Simulation summary

CsYGeSe3 [P21/m]
functional: r²SCAN+rVV10 shifted to the HSE06 gap
calculated E_onset − Eg: 0.16 eV
direct absorption onset at α = 10 μm⁻¹: 2.33 eV
direct absorption coefficient at 589 nm: 2.4 per μm
limiting efficiency of a 0.5-micrometre-thick solar cell based on the direct absorption spectrum: 25.0 %

Immm Rb2PtS2(001) on P41212 SiO2(001)
functional: r²SCAN+rVV10 with HSE06 band edges
barrier height for holes going from Rb2PtS2 to SiO2: 3.96 eV
barrier height for electrons going from SiO2 to Rb2PtS2: -1.19 eV

KRuH2Cl8 [P-1, triclinic]
functional: r²SCAN+rVV10
average electron effective mass: 28.00 mₑ

MgPt2Ni [P4/mmm, tetragonal], treated as non-magnetic
functional: PBEsol
unit cell dimension a: 3.896 Å
c: 3.650 Å
density: 14.18 g/cm³
mean NN distance: 2.670 Å